We ran HSE06+D3 on AgGa2SbTe2 in Cmc21 and found that its unit cell volume (24 atoms) is 689.5 Å³.

We ran SevenNet-l3i5 (machine-learned potential) on AuCuPdSn in P3m1 and found that its volume of the conventional unit cell (Z = 1) is 77.70 Å³ and its volume per atom is 19.43 Å³.

When Pb2BiSbO8 in Cmmm is calculated with DFT-r2SCAN, the volume of the unit cell is 337.4 Å³, the number of atoms in the cell is 24 and the volume per atom is 14.06 Å³.

When Li2SnPbBr6 in Pm is calculated with SevenNet-0 (machine-learned potential), the volume of the conventional unit cell is 354.8 Å³ and the number of formula units Z is 1.

We ran BEEF-vdW on In3GaP3As in Amm2 and found that its volume of the unit cell is 417.6 Å³ and its number of formula units Z is 2.

We ran LAK on Pb2ZrTiO6 in P4/mmm and found that its unit-cell volume (10 atoms) is 137.5 Å³ and its volume per atom is 13.75 Å³.

We ran DFT-r2SCAN on NaLi2Bi in Fm-3m and found that its unit cell volume (16 atoms) is 338.4 Å³.

When Ba13Au2 in P-1 is calculated with DFT-r2SCAN, the unit cell volume (15 atoms) is 918.8 Å³ and the volume per atom is 61.25 Å³.

We ran DFT-PBEsol on PbGe11 in C222 and found that its cell volume V is 581.5 Å³ and its number of atoms in the cell is 24.

We ran WC on AgCu in Pm-3m and found that its cell volume is 28.39 Å³ and its number of atoms in the cell is 2.

When MgGeTe2 in P4/mmm is calculated with r2SCAN+rVV10, the unit cell volume is 104.7 Å³ and the number of formula units Z is 1.

When CO2 in P3221 is calculated with SevenNet-0+D3(BJ) (machine-learned potential), the unit cell volume is 64.58 Å³ and the number of atoms in the cell is 9.

When PbSnO2 in Pmm2 is calculated with rVV10, the volume of the unit cell (Z = 3) is 237.1 Å³ and the volume per atom is 19.76 Å³.

When ZnSb2 in P43212 is calculated with DFT-r2SCAN, the volume of the conventional unit cell (12 atoms) is 329.0 Å³.

We ran DFT-PBE on hcp Sc in P63/mmc and found that its volume of the conventional unit cell is 49.29 Å³ and its number of atoms in the cell is 2.

When Mg2ZnAs2 in P3m1 is calculated with DFT-HSE06, the unit cell volume is 100.9 Å³, the number of atoms in the cell is 5 and the volume per atom is 20.17 Å³.

We ran HISS+SOC on In2PSb in R3m and found that its unit cell volume (hexagonal axes) is 709.2 Å³, its number of formula units Z is 6 and its volume per atom is 29.55 Å³.

When Ta2PdNiSi4 in Pm is calculated with SCAN+rVV10, the unit cell volume is 114.3 Å³, the number of atoms in the cell is 8 and the volume per atom is 14.29 Å³.

When TaCo2Ag in P4/mmm is calculated with DFT (LDA), the unit cell volume is 51.17 Å³ and the number of formula units Z is 1.

When Re3CoOs in P21/m is calculated with DFT-r2SCAN, the cell volume V is 136.9 Å³ and the number of atoms in the cell is 10.

When K2Co2O5 in C2/m is calculated with r2SCAN+rVV10, the volume of the conventional unit cell (36 atoms) is 572.8 Å³.

We ran MACE-MPA-0+D3(BJ) (machine-learned potential) on BiSbTe3 in C2/m and found that its cell volume is 669.4 Å³ and its number of atoms in the cell is 20.

We ran DFT-r2SCAN on Na2LiWO3Br3 in R3 and found that its volume of the conventional unit cell (hexagonal axes) is 577.8 Å³, its number of formula units Z is 3 and its volume per atom is 19.26 Å³.

When ZrTiSi4 in F222 is calculated with DFT-PBEsol, the unit cell volume (24 atoms) is 362.0 Å³.

We ran DFT-PBE on CdMnO2 in R-3m (remark: not the ground state) and found that its cell volume (hexagonal axes) is 148.6 Å³ and its number of formula units Z is 3.

When pyrite-type OsTe2 is calculated with HSEsol, the unit-cell volume is 256.6 Å³ and the number of atoms in the cell is 12.

We ran r2SCAN+rVV10 on Ge2As2Te5 in P-3m1 and found that its unit-cell volume (Z = 1) is 249.3 Å³.

We ran PBE+U on Lu3ScV4O16 in C222 and found that its unit-cell volume (Z = 2) is 616.3 Å³ and its volume per atom is 12.84 Å³.

When CaRuO4 in Pbcn is calculated with DFT-r2SCAN, the unit-cell volume (Z = 4) is 315.6 Å³.

When Ge2BiO3 in C2/m is calculated with rev-vdW-DF2, the unit cell volume is 414.8 Å³ and the number of atoms in the cell is 24.

We ran DFT-r2SCAN on InGa3AsBi3 in R3m and found that its unit cell volume (hexagonal axes) is 749.3 Å³ and its number of formula units Z is 3.

We ran PET-MAD-S 1.6 (machine-learned potential) on C15 HfCr2 and found that its unit-cell volume is 353.7 Å³ and its number of formula units Z is 8.